orthorhombic HfTi₃O₈ (Cmmm, orthorhombic) | GFN1-xTB (tight binding) | volume of the conventional unit cell 232.5 Å³ | number of formula units Z 2
orthorhombic CrMoO₆ (Pmc2₁, orthorhombic) | DFT (PBEsol) | volume of the conventional unit cell (Z = 2) 246.6 Å³
trigonal SnGe₈Si₃ (P3m1, trigonal) | DFT (r2SCAN) | volume of the conventional unit cell (12 atoms) 276.3 Å³
NbTa2 (Fd-3m) | DFT (PBEsol) | volume of the conventional unit cell 442.7 Å³ | number of formula units Z 8
tetragonal IrMn₂Al₃ (P4/mmm, tetragonal) | DFT (r2SCAN) (remark: doubtful: it relaxed to a cell whose proportions differ from the given one's by over 8%) | volume of the conventional unit cell (6 atoms) 81.37 Å³
NbRh3 (Pm-3m) | rVV10 | volume of the conventional unit cell 60.52 Å³ | number of formula units Z 1 | volume per atom 15.13 Å³
Sr2LuTaO6 (P21/c) | DFT (r2SCAN) | volume of the conventional unit cell 271.6 Å³ | number of formula units Z 2
cubic MgRhCuIn (F4̄3m, cubic) | DFT (r2SCAN) | volume of the conventional unit cell 250.4 Å³ | number of atoms in the cell 16
orthorhombic Cr₄C₃N (Pmm2, orthorhombic) | DFT (r2SCAN) | volume of the conventional unit cell 64.80 Å³ | number of atoms in the cell 8
cubic Ti₂NbCu (Fm3̄m, cubic) | optB86b-vdW | volume of the conventional unit cell (16 atoms) 247.8 Å³
cubic Ta₃CrRu₄ (Im3̄m, cubic) | PET-OMat-S (machine-learned potential) | volume of the conventional unit cell (Z = 2) 247.2 Å³
hexagonal TiTe (P6̄m2, hexagonal) | rev-vdW-DF2 | volume of the conventional unit cell (2 atoms) 42.02 Å³
rhombohedral Li₂ThTe₃ (R3̄, rhombohedral) | r2SCAN+rVV10 | volume of the conventional unit cell (hexagonal axes, Z = 6) 1056 Å³
rhombohedral Sb₂S₃ (R3̄m, rhombohedral) | PBE+D3(BJ) | volume of the conventional unit cell (hexagonal axes, Z = 3) 354.1 Å³ | volume per atom 23.60 Å³
tetragonal ScMgRhPt (P4₂/mmc, tetragonal) | DFT (r2SCAN) | volume of the conventional unit cell (Z = 2) 128.4 Å³
orthorhombic MgZn₂Te₃ (Imm2, orthorhombic) | AM05 | volume of the conventional unit cell (Z = 2) 360.6 Å³ | volume per atom 30.05 Å³
rhombohedral GeSe | DFT (PBEsol) | volume of the conventional unit cell (hexagonal axes) 130.7 Å³ | number of formula units Z 3
Hf3Zr3RhSb2 (P-62m) | DFT (r2SCAN) | volume of the conventional unit cell (9 atoms) 192.6 Å³
Al6N2As3Sb (P3m1) | LAK | volume of the conventional unit cell (Z = 1) 236.6 Å³ | volume per atom 19.72 Å³
hexagonal Ti₂RuAgAl₂ (P6̄m2, hexagonal) | DFT (PBEsol) | volume of the conventional unit cell (Z = 1) 91.02 Å³
triclinic RbAcSn₂Br₈ (P1̄, triclinic) | r2SCAN+rVV10 | volume of the conventional unit cell (12 atoms) 456.6 Å³
rhombohedral Ca₂Zr₇O₁₆ (R3̄, rhombohedral) | DFT (r2SCAN) | volume of the conventional unit cell (hexagonal axes) 930.8 Å³ | number of formula units Z 3
ZrNbReSiO10 (P42) | DFT (r2SCAN) | volume of the conventional unit cell 369.6 Å³ | number of formula units Z 2
α-Co₂Si | DFT (r2SCAN) | volume of the conventional unit cell (Z = 4) 125.3 Å³
CrVO4-type InVO₄ | AM05 | volume of the conventional unit cell (24 atoms) 329.4 Å³
cubic KBaHf₂O₆ (Fm3̄m, cubic) | hybrid DFT (HSE06) | volume of the conventional unit cell (Z = 4) 578.3 Å³
orthorhombic IrPtSi₂ (Pmn2₁, orthorhombic) | DFT (LDA) | volume of the conventional unit cell 114.8 Å³ | number of formula units Z 2
trigonal Sn₃NbS₃Se₅ (P3m1, trigonal) | rev-vdW-DF2 | volume of the conventional unit cell 287.8 Å³ | number of atoms in the cell 12
ZnLa2TiO6 (R-3) | DFT (PBE) | volume of the conventional unit cell (hexagonal axes) 378.1 Å³ | number of atoms in the cell 30
cubic La₃Se₄ (I4̄3d, cubic) | DFT (PBE) | volume of the conventional unit cell 752.9 Å³ | number of atoms in the cell 28
cubic SrZr₃O₄F₆ (Fm3̄m, cubic) | DFT (r2SCAN) | volume of the conventional unit cell 1305 Å³ | number of atoms in the cell 112 | volume per atom 11.65 Å³
trigonal GeTiCSn (P3m1, trigonal) | PET-OMAD-S (machine-learned potential) | volume of the conventional unit cell (4 atoms) 72.73 Å³ | volume per atom 18.18 Å³